Simulation summary

Calculations on Ni2Zn3Si (Fd-3m, cubic) with r2SCAN yield an Eliashberg coupling constant λ of 0.28, a partial λ of the lowest three phonon branches relative to λ_tot of 8 %, a critical temperature for superconductivity of 0.00 K, an anisotropic superconducting transition temperature of 0.00 K, a phonon-enhanced Sommerfeld coefficient of 5.3 mJ/(K² mol of formula units) and an electronic density of states N(E_F) for both spin directions of 0.29 per eV per atom.